First-principles data

With r2SCAN, we obtain for TbIrSi [Pnma] a N(E$_F$) with SOC of 0.36 per eV per atom. Calculations on Re$_3$TiV$_2$ [P4/mmm, No. 123] with r2SCAN yield a N(E$_F$) with SOC of 0.48 per eV per atom. With r2SCAN, we obtain for Hf2Ta3Ga4 [P21/c] a N(E$_F$) with SOC of 0.49 per eV per atom. Calculations on Cu$_2$LaSn [Pmmn, No. 59] with r2SCAN yield a N(E$_F$) with SOC of 0.43 per eV per atom. Calculations on FeIr$_2$Nb [P4/mmm, No. 123] with r2SCAN yield a N(E$_F$) with SOC of 0.45 per eV per atom and a cohesion energy calculated with SO coupling of 6.39 eV per atom. With r2SCAN, we obtain for Ga$_6$Pt$_7$Sc$_4$ [Im$\bar{3}$m, No. 229] a N(E$_F$) with SOC of 0.27 per eV per atom. Calculations on AuLaSrZn [P4mm, No. 99] with r2SCAN yield a N(E$_F$) with SOC of 0.58 per eV per atom. Calculations on CaMnIrGe2 [I-4m2] with r2SCAN yield a N(E$_F$) with SOC of 0.41 per eV per atom. With r2SCAN, we obtain for AuHfPd [P4/nmm, No. 129] a N(E$_F$) with SOC of 0.32 per eV per atom. With r2SCAN, we obtain for FeHf$_2$Pd [P4/mmm, No. 123] a N(E$_F$) with SOC of 0.76 per eV per atom. With r2SCAN, we obtain for Ni15AlSb4 [P4/mmm] a N(E$_F$) with SOC of 0.65 per eV per atom. With r2SCAN, we obtain for Ga$_3$PdPtRhSc$_3$ [P$\bar{6}$, No. 174] a N(E$_F$) with SOC of 0.65 per eV per atom. Calculations on Ba$_2$PPd$_6$Sn [R$\bar{3}$m, No. 166] with r2SCAN yield a N(E$_F$) with SOC of 0.41 per eV per atom. With r2SCAN, we obtain for MgPd6Au2 [C2/m] a N(E$_F$) with SOC of 0.85 per eV per atom. Calculations on Co$_2$Ga$_2$Hf$_4$In$_3$ [P2/m, No. 10] with r2SCAN yield a N(E$_F$) with SOC of 0.32 per eV per atom. Calculations on Au$_3$Zn$_2$Zr [P$\bar{3}$m1, No. 164] with r2SCAN yield a N(E$_F$) with SOC of 0.37 per eV per atom.